Computed values

crystal  symmetry  method  result
InP3O9  Cc  hybrid DFT (HSE06)  magnetic moment 0.00 μB/formula unit
Sc14LiNa6As7S14  No. 148  DFT (r2SCAN)  magnetic moment 0.00 μB per formula unit
BiAgF5  No. 15  DFT (r2SCAN)  magnetic moment per formula unit 0.00 μB
AcCl3  P63/m  DFT (r2SCAN)  magnetic moment 0.00 μB per formula unit